formula; symmetry; functional; mass that the first step gives off as O2 [%]
Sn2PO4; P-3; r²SCAN+rVV10; 19.3